Simulation summary

We ran r2SCAN+rVV10 on C6H8O4 [P1] and found that its electron effective mass mn* (density of states) is 4.3 m₀, its NC (300 K) is 2.3e+20 cm^-3, its ΔE to next CB is 2.79 eV, its hole mass is 7.6 m₀, its density of states effective mass of holes is 6.8 m₀ and its valence-band effective DOS at room temperature is 4.4e+20 cm^-3.
We ran r2SCAN+U on trigonal SrUNbO6 [P-31c, No. 163] and found that its electron effective mass mn* (density of states) is 14 m₀, its NC (300 K) is 1.2e+21 cm^-3, its CB1–CB2 separation within the CBM spin channel is 0.00 eV, its absolute energy difference between the majority- and minority-spin conduction band edges is 0.23 eV, its density of states effective mass of holes is 30 m₀ and its valence-band effective DOS at room temperature is 4.1e+21 cm^-3.